We ran r2SCAN+rVV10 on Sr<sub>2</sub>CuO<sub>2</sub>I (space group R-3m, #166) and found that its total magnetic moment per atom is 0.00 μB per atom.
We ran r2SCAN+rVV10 on Zn<sub>4</sub>In<sub>3</sub>N<sub>5</sub>F<sub>2</sub> (space group I-4m2, #119) and found that its total magnetic moment per atom is 0.00 μB per atom.
When CaCo<sub>2</sub>PtO<sub>6</sub> (space group C2, #5) is calculated with r2SCAN, the total magnetic moment per atom is 0.00 μB per atom.
When Ba<sub>2</sub>MnSnO<sub>6</sub> (space group R-3m, #166) is calculated with r2SCAN, the total magnetic moment per atom is 0.00 μB per atom.